At the r2SCAN+rVV10 level, amorphous Zr-Si-Sr-O (cation ratio Zr:Si:Sr = 76:15:9) (remark: a learned potential made the glass) shows a harmonic heat capacity (500 K) of 0.571 J/(g K) and a harmonic heat capacity (600 K) of 0.592 J/(g K).
According to r2SCAN+rVV10, Sr4Te2SeS [P2/m, no. 10] has an electron density of states mass of 0.82 m_e, an effective density of conduction states at 300 K of 1.9e+19 per cm³, a distance to the next conduction band of 0.01 eV, a hole mass of 0.73 m_e, a hole density of states mass of 1.0 m_e and an effective density of valence states at 300 K of 2.6e+19 per cm³.
According to r2SCAN+rVV10, C16H15BrN2O2 [P21] has a mean Bader charge (C) of 0.16 e, a mean Bader charge (H) of 0.10 e, a mean Bader charge (O) of -0.98 e, a mean Bader charge (N) of -0.99 e and a mean Bader charge (Br) of -0.08 e.
According to r2SCAN, InSn4 intermetallic [Immm, no. 71] has a field gradient Vzz (In) of 3.69 ×10²¹ V/m², a field gradient's asymmetry (In) of 0.14, a quadrupole coupling size (In) of 68.9 MHz and a highest NQR line (In) of 11.5 MHz.
At the r2SCAN+rVV10 with HSE06 band edges level, Pb on Bi's site in Bi4In2S9 [P-3c1] (site 4d at 1/3 2/3 0.02, in the growth that favours it most) shows a formation energy with Fermi level in mid gap of 0.10 eV.
According to r2SCAN+rVV10, 1T-Nb2CS2 [P-3m1, no. 164] (remark: metallic, and in good metals electrons carry most of the heat) has an electronic thermal conductivity by Wiedemann Franz at 300 K (r2SCAN) of 8.0 W/(m K), a bulk over shear modulus of 1.53, a longitudinal sound speed of 5.11 km/s, a transverse sound speed of 3.02 km/s, a mean sound speed of 3.34 km/s, a Debye temperature of 394 K and a minimum lattice thermal conductivity of 0.97 W/(m K).
At the r2SCAN+rVV10 level, K2MnTe2 [Ibam] (at 300 K) shows a lattice thermal conductivity (a) of 0.93 W/(m K), a lattice thermal conductivity (b) of 0.61 W/(m K) and a lattice thermal conductivity (c) of 1.6 W/(m K).
According to HSE06, the (111) surface of GdPtSb [F-43m] (ending in Gd over Pt, from the bulk band edges) has a surface ionization energy of 2.80 eV.
According to r2SCAN+rVV10, rubidium barium protactinium sulfide (Rb2BaPaS4) [P2/m, no. 10] has a magnetic moment of 0.12 μB/atom.
According to r2SCAN, YbTaRu2 [P4/mmm] has a permittivity at 633 nm (ε1) of 9.0 and a permittivity at 633 nm (ε2) of 26.
At the r2SCAN+U level, Ni3HfO5 [P21/c] shows a density of 7.78 g/cm³ and an energy above competing phases of 61 meV/atom.
According to r2SCAN, Cd3Hg2S4Se [R3m, no. 160] (fixed Hg2Zn3S4Se cell) has a lowest optical phonon at the zone centre (negative if imaginary) of -26.32 cm⁻¹.
At the r2SCAN level, RhPdAuBi intermetallic [F-43m, no. 216] shows a states at the Fermi level of 0.74 per eV per atom.
According to HSE06, KTlWF6 [P-31c] has a sizes of the largest moments within atomic spheres (W) of 0.95 μB.
According to r2SCAN, Zr4AgZn [P4/mmm] has a mean Bader charge (Ag) of -1.20 e and a mean Bader charge (Zn) of -1.21 e.
According to r2SCAN, titanium rhodium germanide (TiRh6Ge) [P4/mmm, no. 123] has a mean Bader charge (Ti) of 1.57 e, a mean Bader charge (Rh) of -0.34 e and a mean Bader charge (Ge) of 0.49 e.
At the r2SCAN level, a (0001)-oriented surface of iron aluminum silicide (Fe3AlSi2) [P6/mmm, no. 191] shows a surface energy of 2.15 J/m2.
At the r2SCAN+rVV10 level, the (102) surface of MgHg4Zn3S8 [P-4] shows a surface energy of 0.53 J/m2.
According to r2SCAN, YNiSn3 intermetallic [Pbcm, no. 57] has a states at the Fermi level of 0.46 per eV per atom.
At the r2SCAN level, NiPt3 intermetallic [Pmmn, no. 59] shows a magnetisation of 0.37 T and a spin polarisation at Fermi level of -30 %.
At the r2SCAN+rVV10 level, IrCo5 intermetallic [P-62m, no. 189] shows a volume of 11.3 Å³/atom.
At the r2SCAN level, MgHfTi intermetallic [Cmcm, no. 63] shows a colour CIELAB (L*) of 83, a colour CIELAB (a*) of 0.00, a colour CIELAB (b*) of 4 and a colour CIELAB (C*) of 4.
At the r2SCAN+rVV10 level, a chalcopyrite-type ZnSnSb2 (110)/SnSe (100) [Pnma] junction shows a work of separation of 0.33 J/m², a shortest distance across of 2.57 Å and an interface dipole of 0.65 eV.
At the r2SCAN level, a film of CdCr on amorphous ZrO2 (remark: a learned potential made the glass; this method failed a lab check: effective work function on HfO₂) shows an effective work function of 3.870 eV.